According to DFT-HSE06, Cd2MgSe2Te (Immm) has a unit cell volume of 287.0 Å³ and a number of formula units Z of 2. According to SCAN+rVV10, CdSe<sub>2</sub>Sn (P4/mmm) has a cell volume V (Z = 1) of 98.82 Å³ and a volume per atom of 24.71 Å³. At the DFT-r2SCAN level, Hf<sub>2</sub>InRu<sub>3</sub> (P4/mmm) shows a unit cell volume (6 atoms) of 100.2 Å³. At the DFT-r2SCAN level, rock-salt silver iodide shows a volume of the conventional unit cell of 229.6 Å³ and a number of atoms in the cell of 8. According to optB88-vdW, CsF<sub>2</sub>Li (P4/mmm) has a cell volume V of 88.32 Å³, a number of formula units Z of 1 and a volume per atom of 22.08 Å³. According to DFT-r2SCAN, TaNb5InSb (Cmmm) has a volume of the conventional unit cell (32 atoms) of 593.9 Å³. According to DFT-PBEsol, CsCl-type GaIr has a volume of the unit cell (2 atoms) of 27.51 Å³. At the DFT-r2SCAN level, CaRhRuSi<sub>2</sub> (I-4m2) shows a cell volume V of 167.3 Å³ and a number of formula units Z of 2. According to PET-MAD-S 1.6 (machine-learned potential), magnesium germanium arsenide (MgGeAs<sub>2</sub>) (Pna2<sub>1</sub>) has a unit cell volume of 398.2 Å³ and a number of atoms in the cell of 16. At the r2SCAN+U level, Cu<sub>2</sub>NiO<sub>5</sub>Si (C2/m) shows a unit cell volume (Z = 4) of 405.7 Å³. At the DFT-r2SCAN level, Ir<sub>2</sub>NiTa (Ama2) shows a unit-cell volume of 224.6 Å³ and a number of atoms in the cell of 16. According to DFT-r2SCAN, Ge<sub>5</sub>Pd<sub>2</sub>SiSr<sub>2</sub> (Amm2) has a conventional cell volume (20 atoms) of 405.7 Å³.